DFT results

compound  space group  experiment  method  remark  result
MnSbF8  C2/c  -  r2SCAN+U+rVV10  -  maximum local magnetic moment 3.26 μ_B; J_s 0.00 T; energetic preference for ferromagnetism over the lowest-lying alternative ordering -10 meV per magnetic atom
KNi4Se2  Cmmm  -  r2SCAN+rVV10  the magnetic order is undecided  maximum local magnetic moment 0.83 μ_B; J_s 0.27 T; absolute spin polarisation at the Fermi level 21 %; energetic preference for ferromagnetism over the lowest-lying alternative ordering 0.0 meV per magnetic atom
Y5Mo2O12  C2/m  -  r2SCAN+U  the magnetic order is undecided  maximum local magnetic moment 0.23 μ_B; J_s 0.05 T; energetic preference for ferromagnetism over the lowest-lying alternative ordering 0.0 meV per magnetic atom
Cr2SiO4  Fddd  -  DFT-r2SCAN  -  maximum local magnetic moment 2.88 μ_B; J_s 0.00 T; energetic preference for ferromagnetism over the lowest-lying alternative ordering -220 meV per magnetic atom
pyrite-type MnTe2  -  ordered moment = 5 μB (cubic, for Mn, 4.2 K)  DFT-r2SCAN  -  maximum local magnetic moment 4.40 μ_B; J_s 0.00 T; absolute spin polarisation at the Fermi level 0.0 %; energetic preference for ferromagnetism over the lowest-lying alternative ordering -97 meV per magnetic atom
KMn4AsSe3  Pm  -  DFT-r2SCAN  -  maximum local magnetic moment 4.18 μ_B; J_s 0.00 T; energetic preference for ferromagnetism over the lowest-lying alternative ordering -262 meV per magnetic atom
V2F5  C2/c  -  DFT-r2SCAN  -  maximum local magnetic moment 2.09 μ_B; J_s 0.67 T; energetic preference for ferromagnetism over the lowest-lying alternative ordering 3.6 meV per magnetic atom
LiOsWO6  P321  -  DFT-HSE06  -  maximum local magnetic moment 1.24 μ_B; J_s 0.00 T; energetic preference for ferromagnetism over the lowest-lying alternative ordering -133 meV per magnetic atom
TcI2Cl2  P2/c  -  DFT-r2SCAN  -  maximum local magnetic moment 1.91 μ_B; J_s 0.00 T; energetic preference for ferromagnetism over the lowest-lying alternative ordering -7 meV per magnetic atom
LiMn2F6  Pc  -  r2SCAN+U  -  maximum local magnetic moment 4.11 μ_B; J_s 0.00 T; energetic preference for ferromagnetism over the lowest-lying alternative ordering -9.4 meV per magnetic atom
ordered CrSI0.5Cl0.5  Pmm2  -  r2SCAN+rVV10  the magnetic order is undecided  maximum local magnetic moment 2.80 μ_B; J_s 0.51 T; energetic preference for ferromagnetism over the lowest-lying alternative ordering 0.0 meV per magnetic atom
Li7Mn2O2F7  I4/mmm  -  r2SCAN+U  -  maximum local magnetic moment 4.12 μ_B; J_s 0.00 T; energetic preference for ferromagnetism over the lowest-lying alternative ordering -78 meV per magnetic atom
PdF2  P-31m  -  DFT-r2SCAN  -  maximum local magnetic moment 1.35 μ_B; J_s 0.19 T
LiCr2O4  Imma  -  r2SCAN+U  -  maximum local magnetic moment 2.37 μ_B; J_s 0.00 T; energetic preference for ferromagnetism over the lowest-lying alternative ordering -7.5 meV per magnetic atom
ZrFeRu4Ge2  I41/amd  -  r2SCAN+rVV10  -  maximum local magnetic moment 3.25 μ_B; J_s 0.42 T; absolute spin polarisation at the Fermi level 77 %; energetic preference for ferromagnetism over the lowest-lying alternative ordering 74 meV per magnetic atom
Ti2VO6  P42/mnm  -  DFT-PBE  -  maximum local magnetic moment 0.70 μ_B; J_s 0.12 T; absolute spin polarisation at the Fermi level 100 %; energetic preference for ferromagnetism over the lowest-lying alternative ordering 14 meV per magnetic atom
Mn3Cu3GeAs2  P-62m  -  DFT-r2SCAN  -  maximum local magnetic moment 4.06 μ_B; J_s 0.00 T; absolute spin polarisation at the Fermi level 0.0 %; energetic preference for ferromagnetism over the lowest-lying alternative ordering -149.8 meV per magnetic atom
MnCl2  P-1  -  r2SCAN+U+rVV10  -  maximum local magnetic moment 4.50 μ_B; J_s 0.58 T; energetic preference for ferromagnetism over the lowest-lying alternative ordering -16 meV per magnetic atom
Rh2TiTe4  C2/m  -  r2SCAN+rVV10  -  maximum local magnetic moment 1.05 μ_B; J_s 0.00 T; absolute spin polarisation at the Fermi level 0.0 %; energetic preference for ferromagnetism over the lowest-lying alternative ordering -13.2 meV per magnetic atom
UFeAs2  P4/nmm  -  DFT-r2SCAN  -  maximum local magnetic moment 2.94 μ_B; J_s 0.00 T; absolute spin polarisation at the Fermi level 0.0 %
FeVO4·H2O  P-1  -  DFT-PBE  -  maximum local magnetic moment 3.67 μ_B; J_s 0.00 T; energetic preference for ferromagnetism over the lowest-lying alternative ordering -46 meV per magnetic atom
Na2NpF6  P321  -  r2SCAN+rVV10  the magnetic order is undecided  maximum local magnetic moment 2.58 μ_B; J_s 0.32 T; energetic preference for ferromagnetism over the lowest-lying alternative ordering 0.0 meV per magnetic atom
Mn3PdO8  R-3m  -  r2SCAN+U+rVV10  the magnetic order is undecided  maximum local magnetic moment 2.72 μ_B; J_s 0.82 T; energetic preference for ferromagnetism over the lowest-lying alternative ordering 0.0 meV per magnetic atom
Pb2TiTcO6  Pc  -  DFT-r2SCAN  -  maximum local magnetic moment 1.51 μ_B; J_s 0.00 T; energetic preference for ferromagnetism over the lowest-lying alternative ordering -284 meV per magnetic atom